triclinic MgGaAlTe2Se2 in P1, hole transport | r²SCAN + spin-orbit coupling | Seebeck coefficient at 600 K (doping 1e+18 per cm³) 710 μV/K | Seebeck coefficient at 600 K (doping 1e+19 per cm³) 511 μV/K | Seebeck coefficient at 600 K (doping 1e+20 per cm³) 316 μV/K | Seebeck coefficient at 600 K (doping 1e+21 per cm³) 137 μV/K
tetragonal Y3Si6N11 in P4bm | r2SCAN | electrons per atom (filled shells, Y 4d) 1.3 | band centre from the valence band top (filled shells, Y 4d) -2.68 eV | electrons per atom (filled shells, Si 3p) 1.1 | band centre from the valence band top (filled shells, Si 3p) -4.94 eV | electrons per atom (filled shells, N 2p) 4.5 | band centre from the valence band top (filled shells, N 2p) -3.17 eV